Sn2CrBaF8 (space group P-1)
functional: r²SCAN+U+rVV10
elastic stiffness C44: 19.7 GPa
elastic stiffness C55: 18.9 GPa
elastic stiffness C66: 20.3 GPa
elastic stiffness C14: -3.6 GPa
elastic stiffness C15: 4.7 GPa
elastic stiffness C16: -3.8 GPa

Ag8As (space group I4/mmm)
functional: r2SCAN
formation enthalpy: 0.0 eV atom⁻¹

Ga3AlCo2Ir4Hf2Ti4 (space group Fmm2)
functional: HSE06
remark: doubtful: it relaxed to a cell whose proportions differ from the given one's by over 8%
calculated VBM–CBM gap: 0.0 eV

SnInTe2 (space group R-3m)
functional: PBEsol with the coupling to phonons
electronic specific heat coefficient γ: 8.06 mJ/(mol K²)

Cu2HgSnSeS3 (space group Cm)
functional: r2SCAN
remark: without LO-TO splitting
top zone-centre optical mode: 332 1/cm

NiCu2F5 (space group Cmcm)
functional: HSE06
highest Ni on-site moment magnitude within atom-centered spheres: 1.74 μB
highest Cu on-site moment magnitude within atom-centered spheres: 0.43 μB

orthorhombic Gd3NbO7 (010) covered by cubic perovskite SrMnO3 (100)
functional: r²SCAN+rVV10
work of separation (WoS): 1.76 J/m2
minimum atom–atom distance between film and substrate: 1.73 Å
interface dipole barrier: 0.528 eV

orthorhombic Sn2S3 (101)/cubic Si (110) heterointerface
functional: r²SCAN+rVV10 with HSE06 band edges
valence band offset E_v(Sn2S3) − E_v(Si): -0.484 eV
conduction band offset E_c(Sn2S3) − E_c(Si): -0.376 eV

ScPuO3 (space group Pnma)
functional: r²SCAN+U
net magnetization: 0.0 μB per atom

VSn4 (space group Im-3m)
functional: r2SCAN
unscreened Drude plasma frequency ħω_p: 3.76 eV
energy of the lowest plasmon mode: 14.32 eV
Q_LSP (−ε′/ε″) at 633 nm: 0.36
solar absorptance α_s (opaque): 37 %
visible light transmittance of a 10 nm film: 22 %
mean interband ε″ (800–2500 nm): 45

BiNiF5 (space group C2/c), O substitutional on F (site 1 of 3), 1 in 20
functional: DD-r²SCANH
remark: not the ground state
calculated electronic gap between occupied and empty levels: 4.408 eV
total magnetic moment per cell: 9 μB
largest on-site spin moment: 1.858 μB

Zn3Au8Ba3 (space group C2/m)
functional: r2SCAN
electronic density of states at the Fermi level N(E_F): 0.33 per eV per atom

CuNaC2 (space group P4/mmm), +1% biaxial strain in the (110) plane
functional: r2SCAN
lowest zone-center optical phonon frequency (negative if imaginary): 98.32 1/cm

Ti2CN (space group P4/mmm)
functional: r2SCAN
electronic density of states at the Fermi level N(E_F): 0.31 per eV per atom

BiNb3Ti4 (space group P4/mmm)
functional: r2SCAN
reflectivity at 450 nm: 51 %
reflectivity at 550 nm: 54 %
reflectivity at 633 nm: 57 %
reflectivity at 650 nm: 58 %

Ge2AsS2 (space group C2/m), holes
functional: HSE06 + spin-orbit coupling
maximum PF/τ at 300 K: 0.33 ×10¹⁰ W/(m K² s)
maximum PF/τ at 600 K: 1.3 ×10¹⁰ W/(m K² s)
maximum PF/τ at 900 K: 2.5 ×10¹⁰ W/(m K² s)

Sr2Cu2CoO2S2 (space group I4/mmm)
functional: HSE06
calculated VBM–CBM gap: 2.6 eV

Ag5VO4F2 (space group Amm2), holes
functional: r²SCAN + spin-orbit coupling
remark: The undoped crystal's own electrons and holes change the coefficient by 10 μV/K or more up to 10¹⁹ per cm³ at 900 K, and the second set's often at heavier doping and lower temperature too. Those values hang on the gap, and on giving electrons and holes the same relaxation time. r2SCAN usually makes a gap too narrow. HSE06 gives these bands a gap of 1.97 eV
thermopower at 900 K for a doping level of 1e+18 cm⁻³: 127 μV/K
thermopower at 900 K for a doping level of 1e+19 cm⁻³: 553 μV/K
thermopower at 900 K for a doping level of 1e+20 cm⁻³: 378 μV/K
thermopower at 900 K for a doping level of 1e+21 cm⁻³: 180 μV/K

Si3C (space group P63mc)
functional: r2SCAN
phonon-limited basal-plane resistivity at 300 K: 36.21 micro-ohm cm
c-axis ρ_e-ph at 300 K: 83.67 micro-ohm cm
EPC constant λ: 0.303
electron mean free path λ (300 K): 9.772 nm

NpBe2TlCl8 (space group R-3)
functional: r²SCAN+rVV10
E_above_hull: 62 meV atom⁻¹
cohesive energy of the solid: 3.98 eV atom⁻¹
crystal density: 4.21 g/cm3
ΔH_f (incl. SOC): -1.818 eV atom⁻¹

WO3 (tungsten(VI) oxide) (space group Pbcn), Li interstitial defect, in the growth that favours it most
functional: r²SCAN with HSE06 band edges
midgap formation energy: -1.21 eV

NbCu3S3Se (space group R3m)
functional: PBEsol
lowest zone-center optical phonon frequency (negative if imaginary): 86.71 1/cm
mean high-frequency relative permittivity: 7.109
mean phonon thermal conductivity κ_ph at a temperature of 300 K: 5.862 W/m·K
κ_L (⊥ c, 300 K): 5.473 W/m·K
lattice contribution to the c-axis thermal conductivity at 300 K: 6.638 W/m·K
average lattice thermal conductivity of the isotopically pure crystal at 300 K: 5.928 W/m·K

Pd8ScTe2 (space group Immm)
functional: r2SCAN
mean interband ε″ (800–2500 nm): 32

Ba5Pt2In (space group Immm)
functional: r2SCAN
ε_1 at 633 nm: -2.7
imaginary part of the dielectric function at 633 nm: 6.9